crystal	symmetry	method	result
tetragonal C1 Cd1 Hf1 Sc2	P4/mmm	HSE	unit cell volume 92.61 Å³; number of atoms in the cell 5; volume per atom 18.52 Å³
tetragonal Co2 Ni1 W1	I4/mmm	r²SCAN+rVV10	volume of the unit cell (8 atoms) 90.53 Å³
tetragonal Cr1 Mg3 O12 S2	I41/amd	r²SCAN	volume of the unit cell (Z = 4) 758.2 Å³
Al2NP	P-6m2	DFT-LDA	cell volume 76.41 Å³; number of atoms in the cell 4
antiperovskite Ca3SbN	-	GGA-PBEsol	conventional cell volume (Z = 1) 111.3 Å³
rhombohedral Cd1 Pb1 S1 Se1	R3m	r²SCAN	conventional cell volume (hexagonal axes, 24 atoms) 758.7 Å³
monoclinic thorium titanate	C2/c	r²SCAN	conventional cell volume (Z = 4) 438.1 Å³
WTe5S4O30	P-1	r²SCAN+D4	unit cell volume (Z = 1) 497.2 Å³